First-principles data

Task: estimate the DFT-PBEsol result for Mg4PbP2Bi2 (P4/mmm).
Answer: unit cell volume 244.7 Å³ and number of formula units Z 1

Task: estimate the DFT-r2SCAN result for ScInO3 (Ibca).
Answer: unit cell volume (80 atoms) 1002 Å³ and volume per atom 12.52 Å³

Q: What does TM give for LuSi2NbO8 (I-4m2)?
A: The unit cell volume is 263.2 Å³ and the number of formula units Z is 2.

Q: What does DFT-r2SCAN give for LiGaS2 (I-42d)?
A: The unit cell volume is 319.7 Å³, the number of atoms in the cell is 16 and the volume per atom is 19.98 Å³.

Task: estimate the DFT-r2SCAN result for Ti2V3P3 (P63/mcm).
Answer: unit cell volume (Z = 2) 213.9 Å³

Task: estimate the DFT-PBE result for Li2PdCd (Fm-3m).
Answer: unit cell volume (Z = 4) 247.9 Å³

Q: What does PET-OMat-S (machine-learned potential) give for ZrMnPt2 (P4/mmm)?
A: The unit cell volume is 64.10 Å³ and the number of atoms in the cell is 4.

Q: What does DFT-PBEsol give for Hf2CP (P63/mmc)?
A: The unit cell volume is 118.4 Å³ and the number of formula units Z is 2.

Q: What does DFT-PBEsol give for Ir4Ru5 (I4/mmm)?
A: The unit cell volume (Z = 2) is 245.9 Å³.

Q: What does DFT-r2SCAN give for Ag4SeS (R-3m)?
A: The unit cell volume (hexagonal axes) is 722.6 Å³ and the number of formula units Z is 6.

Task: estimate the DFT-r2SCAN result for Tl2Te3 (C2/c).
Answer: unit cell volume (20 atoms) 695.6 Å³ and volume per atom 34.78 Å³

Q: What does PET-OMAD-S (machine-learned potential) give for La2RhAl4Ge2 (I4/mmm)?
A: The unit cell volume (Z = 2) is 365.9 Å³.

Task: estimate the r2SCAN+rVV10 result for BiTeI (R-3m).
Answer: unit cell volume (hexagonal axes, 18 atoms) 699.1 Å³

Q: What does DFT-r2SCAN give for Cu3Co(PO4)4 (Pm)?
A: The unit cell volume (Z = 1) is 293.5 Å³.

Task: estimate the DFT-PBE result for Ge3Si8C3 (Cm).
Answer: unit cell volume 464.5 Å³ and number of atoms in the cell 28

Q: What does DFT-HSE06 give for PdCo8 (I4/mmm) (remark: doubtful: the cell isn't fully relaxed)?
A: The unit cell volume is 223.9 Å³ and the number of atoms in the cell is 18.

Task: estimate the DFT-PBEsol result for wolframite InNbO4.
Answer: unit cell volume 144.7 Å³ and number of formula units Z 2

Q: What does SevenNet-0 (machine-learned potential) give for LaSnAlTiO6 (F-43m)?
A: The unit cell volume (Z = 4) is 465.6 Å³.

Task: estimate the DFT-r2SCAN result for PtSc7W12O48 (P1).
Answer: unit cell volume (68 atoms) 1241 Å³

Task: estimate the DFT-HSE06 result for BaSrAuP (F-43m).
Answer: unit cell volume 459.6 Å³ and number of atoms in the cell 16

Q: What does DFT-HSE06 give for InGa5NPBi4 (Pmm2)?
A: The unit cell volume is 315.8 Å³ and the number of formula units Z is 1.

Task: estimate the r2SCAN+rVV10 result for Y7Sn3C2 (I4/mmm).
Answer: unit cell volume 593.8 Å³, number of atoms in the cell 24 and volume per atom 24.74 Å³

Task: estimate the DFT-PBEsol result for LaIrSbO6 (P-31c).
Answer: unit cell volume (Z = 2) 249.4 Å³ and volume per atom 13.85 Å³

Task: estimate the RPBE result for wurtzite MgTe (P63mc).
Answer: unit cell volume 142.7 Å³, number of formula units Z 2 and volume per atom 35.67 Å³

Task: estimate the DFT-PBEsol result for CaSrTi2O6 (Fm-3m).
Answer: unit cell volume 463.0 Å³ and number of atoms in the cell 40

Q: What does DFT-r2SCAN give for Cd2Mg2Se3Te (P3m1)?
A: The unit cell volume is 233.1 Å³ and the number of atoms in the cell is 8.

Task: estimate the SevenNet-l3i5 (machine-learned potential) result for diamond-cubic Ge.
Answer: unit cell volume 190.1 Å³, number of atoms in the cell 8 and volume per atom 23.76 Å³

Task: estimate the PET-OMat-S (machine-learned potential) result for HfSiC2 (P63mc).
Answer: unit cell volume 106.8 Å³ and number of formula units Z 2

Task: estimate the DFT-PBEsol result for Ti8Zn3Pt (C2/m).
Answer: unit cell volume 375.5 Å³ and number of formula units Z 2

Q: What does DFT-r2SCAN give for CsSbO2 (C2/c)?
A: The unit cell volume (Z = 4) is 385.1 Å³.

Task: estimate the DFT-r2SCAN result for WPd2Cu (R3m).
Answer: unit cell volume (hexagonal axes) 172.9 Å³, number of formula units Z 3 and volume per atom 14.41 Å³

Q: What does r2SCAN+rVV10 give for RbAlO2 (Fd-3m)?
A: The unit cell volume (Z = 8) is 512.3 Å³ and the volume per atom is 16.01 Å³.